Computed values

formula & space group & theory & remark & result \\
\hline
Li2H6SeSO10 & P1 & MACE-MPA-0 (machine-learned potential) & - & cell volume 216.7 Å³; number of atoms in the cell 20 \\
Fe11 Ni1 & #187 & DFT (PBE) & doubtful & cell volume V (Z = 1) 124.6 Å³ \\
Rh2 Sb1 & #62 & r2SCAN meta-GGA & - & unit cell volume 192.8 Å³; number of atoms in the cell 12 \\
hexagonal Bi2Ge2Te5 & P-3m1 & r2SCAN+rVV10 & - & conventional cell volume (Z = 1) 279.4 Å³; volume per atom 31.05 Å³ \\
ThNiSi2 & Cmcm & r2SCAN meta-GGA & - & unit cell volume 277.0 Å³; number of formula units Z 4 \\
Cu2HgSiSe3S & Cm & r2SCAN meta-GGA & - & unit cell volume 346.4 Å³; number of formula units Z 2; volume per atom 21.65 Å³ \\
Mn2 O5 Sr2 & #55 & CHGNet 0.3.0 (machine-learned potential) & not the ground state & unit cell volume 239.8 Å³; number of atoms in the cell 18 \\
Au4 Ni1 & #139 & r2SCAN meta-GGA & - & unit cell volume (10 atoms) 160.9 Å³; volume per atom 16.09 Å³ \\
B2 Tc1 Ti1 & #62 & r2SCAN meta-GGA & - & cell volume V (16 atoms) 169.0 Å³ \\
WO3 & P6cc & HSE06 hybrid DFT & - & unit-cell volume (48 atoms) 683.5 Å³ \\
Al3 Pt1 Sr1 & #107 & r2SCAN+rVV10 & - & unit cell volume (10 atoms) 205.9 Å³ \\
C1 In5 N4 & #87 & r2SCAN meta-GGA & - & volume of the conventional unit cell 258.1 Å³; number of formula units Z 2 \\
GaHfBO5 & P21/c & r2SCAN meta-GGA & - & cell volume V (32 atoms) 336.3 Å³ \\
Ho2Ag4InAl & P4/mmm & r2SCAN meta-GGA & - & volume of the conventional unit cell 159.8 Å³; number of formula units Z 1 \\
O15 Sn3 Ta5 & #8 & r2SCAN meta-GGA & - & cell volume V (Z = 4) 1285 Å³ \\
ordered Mg$_{0.5}$Cd$_{0.5}$S & #123 & LAK & - & cell volume V 79.01 Å³; number of atoms in the cell 4 \\
Cs2NaTiBr6 & Fm-3m & PET-OMat-S (machine-learned potential) & - & volume of the unit cell (40 atoms) 1387 Å³ \\
Ni1 Rh3 Zn6 & #11 & r2SCAN meta-GGA & - & unit cell volume 261.0 Å³; number of formula units Z 2 \\
CuMgO2 & C2/m & r2SCAN meta-GGA & - & volume of the conventional unit cell (8 atoms) 78.00 Å³ \\
In1 O2 P1 S2 & #1 & WC & - & cell volume 121.1 Å³; number of formula units Z 1 \\
Ca3TeO6 & R-3 & r2SCAN meta-GGA & - & cell volume (hexagonal axes, 60 atoms) 844.2 Å³ \\
C2 Ca1 Fe1 Mn1 & #43 & DFT (PBEsol) & - & unit cell volume 442.4 Å³; number of formula units Z 8 \\
P1 Rh1 Se1 & #198 & OFR2 & - & unit cell volume (12 atoms) 195.3 Å³ \\
CaAl2S4 & P-42m & HSE12 & - & unit-cell volume 173.8 Å³; number of atoms in the cell 7 \\
Ba2 Mg1 N1 Zn1 & #123 & HSE12 & - & unit cell volume (Z = 1) 138.1 Å³ \\
La2 Na1 O6 Sb1 & #148 & r2SCAN meta-GGA & - & unit cell volume (hexagonal axes) 412.5 Å³; number of formula units Z 3 \\
magnesium disulfate & #205 & r2SCAN meta-GGA & - & unit cell volume 561.6 Å³; number of formula units Z 4 \\
Mo1 Se6 Te1 & #123 & DFT (PBE) & - & unit cell volume (Z = 1) 288.1 Å³ \\
ThCr2Si2-type LaPd$_{2}$As$_{2}$ & - & LAK & - & unit-cell volume 205.1 Å³; number of atoms in the cell 10; volume per atom 20.51 Å³ \\
Ag7 Ir1 & #225 & DFT (PBEsol) & - & unit cell volume (32 atoms) 518.2 Å³; volume per atom 16.19 Å³ \\
N5 Nb2 Ti2 V1 & #107 & PET-OMat-S (machine-learned potential) & - & unit cell volume (Z = 2) 202.8 Å³ \\
Pb5 Se6 Sn1 & #164 & DFT (PBEsol) & - & cell volume (Z = 1) 336.6 Å³ \\